Computed values

At the DFT-r2SCAN level, cubic germanium diphosphide [Pa-3] shows a unit cell volume of 212.0 Å³ and a number of atoms in the cell of 12. According to DFT-PBE, Ti2TaB6 [R-3m] has a unit cell volume (hexagonal axes) of 237.1 Å³ and a number of formula units Z of 3. According to r2SCAN+rVV10, B2 thorium monotelluride has a conventional cell volume of 56.86 Å³, a number of atoms in the cell of 2 and a volume per atom of 28.43 Å³. At the SCAN level, NiAl [P6/mmm] shows a unit cell volume (6 atoms) of 80.78 Å³ and a volume per atom of 13.46 Å³. According to GFN1-xTB (tight binding), alpha-Sn [Fd-3m] has a volume of the conventional unit cell (8 atoms) of 275.4 Å³. According to SOGGA, trigonal Ga5InP2Sb4 [P3m1] has a volume of the unit cell (Z = 1) of 314.6 Å³ and a volume per atom of 26.22 Å³. According to PET-MAD-S 1.6 (machine-learned potential), monoclinic RaLi2GeTe3Se [Cm] has a conventional cell volume of 518.0 Å³ and a number of atoms in the cell of 16. According to DFT-r2SCAN, orthorhombic CrTi5 [Cmmm] has a unit cell volume of 194.1 Å³ and a number of formula units Z of 2. According to optB88-vdW, tetragonal magnesium carbodiimide [I-42d] has a cell volume V (32 atoms) of 442.9 Å³ and a volume per atom of 13.84 Å³. According to DFT-HSE06, orthorhombic PtBaNaH5 [Pmmm] has a unit-cell volume of 117.6 Å³ and a number of formula units Z of 1. According to DFT-r2SCAN, orthorhombic Ni12B5As [Immm] has a cell volume V (Z = 2) of 331.6 Å³. According to DFT-HSE06, Nb3W2 [I4/mmm] has a conventional cell volume (Z = 2) of 168.7 Å³. At the DFT-r2SCAN level, tetragonal Sn2Ag2Sr [P4/nmm] shows a cell volume of 255.1 Å³ and a number of atoms in the cell of 10. According to MACE-MPA-0 (machine-learned potential), chalcopyrite BeGeP2 has a unit-cell volume (Z = 4) of 282.9 Å³. According to DFT-PBEsol, cubic Mg2Sb [Fm-3m] has a cell volume of 321.1 Å³, a number of atoms in the cell of 12 and a volume per atom of 26.76 Å³. According to r2SCAN+rVV10, rhombohedral AuBa2O2Br [R-3m] has a conventional cell volume (hexagonal axes) of 478.4 Å³, a number of formula units Z of 3 and a volume per atom of 26.58 Å³.